Simulation summary

When Yb2Pt2Pb (P4/mbm) is calculated with DFT (r2SCAN), the zz component of the Pb electric-field-gradient tensor in its principal axis system is 10.1 ×10²¹ V/m² and the asymmetry parameter η of the Pb EFG tensor is 0.00.
We ran DFT (r2SCAN) on HfZr2TiO8 (Imm2, orthorhombic) and found that its E_form is -3.59 eV atom⁻¹.
We ran HSEsol on CaCd23Be6Se30 (P1) and found that its E_form is -0.79 eV atom⁻¹.
When YCoIn (C2/m, monoclinic) is calculated with DFT (r2SCAN), the shear elastic modulus is 35.3 GPa, the Young modulus is 92.1 GPa, the Poisson ratio is 0.30, the density ρ is 6.85 g/cm³, the bulk modulus under hydrostatic loading is 78.0 GPa and the AU is 2.0.
We ran r2SCAN+rVV10 on SiS2 (P4_2/nmc, tetragonal) and found that its magnetic moment is 0.00 μB per atom.
We ran Boltzmann equation in the hybrid HSE06 on BaY2NiO5 (Immm) and found that its coherence fraction κC/κL at 300 K (HSE06, BTE) is 18.32 % and its mode-averaged phonon linewidth normalized by frequency at 300 K with the HSE06 hybrid functional is 5.5 %.
We ran r2SCAN+rVV10 on P (Pmna, orthorhombic) and found that its reflectance at 450 nm is 34 %, its reflectance at 550 nm is 34 %, its reflectance at 633 nm is 34 % and its reflectance at 650 nm is 33 %.
When the Ta(Al) defect in YAG (Y3Al5O12) (Wyck. 16a, frac. coords. 0 0 0, most defect-favoring growth limit) is calculated with r2SCAN with HSE06 band edges, the defect formation energy at the valence band maximum (q = +2) is -7.22 eV, the defect formation energy at the valence band maximum (q = +1) is -2.51 eV, the defect formation energy at the valence band maximum (q = 0) is 2.98 eV, the defect formation energy at the valence band maximum (q = -1) is 8.73 eV and the defect formation energy at the valence band maximum (q = -2) is 15.05 eV.
When Rb2PO3F (Pnma, orthorhombic) is calculated with DFT (r2SCAN), the electron DOS mass mde is 0.49 m_e, the effective density of states for electrons at T = 300 K is 8.5e+18 cm⁻³, the energy of the next conduction band above the lowest one is 1.43 eV, the effective hole mass is 5.7 m_e, the valence-band density-of-states effective mass is 6.9 m_e and the effective density of states at the valence band edge at 300 K is 4.5e+20 cm⁻³.
We ran DFT (r2SCAN) on NiAg3 (I4/mmm) and found that its average electron speed at the Fermi level is 5.985 10⁵ m/s.
We ran r2SCAN+rVV10 on a neutral O vacancy (site 2 of 2) in PtNi3O6 (R3) (40-atom cell, from the pure elements) (remark: doubtful: it includes the strain energy of another functional's geometry) and found that its ΔEf is 2.92 eV.
When the neutral Ni(Al) defect (site 4 of 4) in Rh2Ni5Al7 (P2/m, monoclinic) (calculated in a cell of 28 atoms) is calculated with DFT-PBEsol, the average DOS within approximately ±0.4 eV of the Fermi level is 0.514 states/eV per atom.
We ran r2SCAN+rVV10 on AuScSnSe3 (Pnma, orthorhombic) and found that its number of 4p electrons per selenium atom in filled states is 4.6 and its centroid of the occupied Se 4p PDOS (E_VBM = 0) is -3.14 eV.
We ran DFT (r2SCAN) on CaAgAl4 (Cmcm, orthorhombic) and found that its ρλ along the worst axis is 34.5 ×10⁻¹⁶ Ω m².
We ran r2SCAN with spin–orbit coupling on electron carriers in PbReO4Cl (Pmn2_1, orthorhombic) and found that its absolute Seebeck coefficient S(T = 600 K) at doping level N = 1e+18 cm⁻³ is -759 μV/K, its absolute Seebeck coefficient S(T = 600 K) at doping level N = 1e+19 cm⁻³ is -561 μV/K, its absolute Seebeck coefficient S(T = 600 K) at doping level N = 1e+20 cm⁻³ is -362 μV/K and its absolute Seebeck coefficient S(T = 600 K) at doping level N = 1e+21 cm⁻³ is -163 μV/K.
We ran DFT (r2SCAN) on HgZnSe2 (Pmn21) and found that its softest optical mode frequency at q = 0 (negative if unstable) is 18.20 cm⁻¹, its lattice thermal conductivity (κxx + κyy + κzz)/3 at 300 K is 1.161 W/m·K and its Tr(κL)/3 at 300 K with zero isotopic mass variance is 1.170 W/m·K.